First-principles data

r2SCAN+U gives K₂MgNp₃O₁₂ [P1̄] a magnetisation of 0.037 T.